{"compound": "Ca3MnO4", "space_group": "C2/m, monoclinic", "method": "r²SCAN+U", "density ρ [g/cm3]": 3.80, "ΔE vs. competing phases [meV per atom]": 22}
{"compound": "KRh2Te2", "space_group": "I4/mmm, tetragonal", "method": "DFT (r2SCAN)", "density ρ [g/cm3]": 6.59, "cohesive energy [eV/atom]": 3.78, "DOS(EF) [per eV per atom]": 0.75}
{"compound": "Y5Sc3O12", "space_group": "P-1, triclinic", "method": "DFT (r2SCAN)", "density ρ [g/cm3]": 5.04, "ΔE vs. competing phases [meV per atom]": 50, "cohesive energy [eV/atom]": 7.16}
{"compound": "LaCu3O4", "space_group": "Pm-3n, cubic", "method": "DFT-PBE", "density ρ [g/cm3]": 6.72, "ΔE vs. competing phases [meV per atom]": 54, "cohesive energy [eV/atom]": 4.80, "DOS(EF) [per eV per atom]": 0.47}
{"compound": "Hf2CS", "space_group": "R-3m", "method": "DFT (r2SCAN)", "density ρ [g/cm3]": 11.06, "cohesive energy [eV/atom]": 7.23, "DOS(EF) [per eV per atom]": 0.274}
{"compound": "TiFeGe", "space_group": "P-62m, hexagonal", "method": "DFT (r2SCAN)", "density ρ [g/cm3]": 6.93, "cohesive energy [eV/atom]": 4.91, "DOS(EF) [per eV per atom]": 0.51}
{"compound": "NaInSn", "space_group": "P3112, trigonal", "method": "DFT (r2SCAN)", "density ρ [g/cm3]": 5.02, "ΔE vs. competing phases [meV per atom]": 21, "cohesive energy [eV/atom]": 2.45, "DOS(EF) [per eV per atom]": 0.10}
{"compound": "ScTiMo2C4", "space_group": "R-3m, rhombohedral", "method": "DFT (r2SCAN)", "density ρ [g/cm3]": 6.50, "ΔE vs. competing phases [meV per atom]": 62, "cohesive energy [eV/atom]": 6.79, "DOS(EF) [per eV per atom]": 0.36}
{"compound": "Ba6O5(OH)2", "space_group": "P1, triclinic", "method": "DFT (r2SCAN)", "density ρ [g/cm3]": 5.61, "ΔE vs. competing phases [meV per atom]": 20, "cohesive energy [eV/atom]": 4.92}
{"compound": "HoAu2", "space_group": "I4/mmm, tetragonal", "method": "DFT (r2SCAN)", "density ρ [g/cm3]": 15.11, "ΔE vs. competing phases [meV per atom]": -88, "DOS(EF) [per eV per atom]": 0.34}
{"compound": "PdBi", "space_group": "R3m, rhombohedral", "method": "DFT (r2SCAN)", "density ρ [g/cm3]": 11.06, "ΔE vs. competing phases [meV per atom]": 89, "cohesive energy [eV/atom]": 3.40, "DOS(EF) [per eV per atom]": 0.45, "experimental value": "PdBi (sobolevskite, P63/mmc): density = 11.88 g/cm³ (X-ray density)"}
{"compound": "XA-type Fe2CoSi", "method": "DFT (r2SCAN)", "density ρ [g/cm3]": 7.65, "ΔE vs. competing phases [meV per atom]": 8, "cohesive energy [eV/atom]": 5.00, "DOS(EF) [per eV per atom]": 0.56}
{"compound": "Na3Cu3As2", "space_group": "R-3m", "method": "DFT-PBE", "density ρ [g/cm3]": 4.25, "cohesive energy [eV/atom]": 2.77}
{"compound": "Li3LaFeN3", "space_group": "R-3, rhombohedral", "method": "r²SCAN+rVV10", "density ρ [g/cm3]": 4.61, "ΔE vs. competing phases [meV per atom]": 65, "cohesive energy [eV/atom]": 4.32}
{"compound": "HgTi2OTe2", "space_group": "P4/mmm, tetragonal", "method": "DFT (r2SCAN)", "density ρ [g/cm3]": 6.31, "ΔE vs. competing phases [meV per atom]": -10, "cohesive energy [eV/atom]": 4.23, "DOS(EF) [per eV per atom]": 0.03}
{"compound": "HfOsSi", "space_group": "Pnma", "method": "DFT (r2SCAN)", "density ρ [g/cm3]": 13.87, "ΔE vs. competing phases [meV per atom]": 9, "cohesive energy [eV/atom]": 7.28, "DOS(EF) [per eV per atom]": 0.07}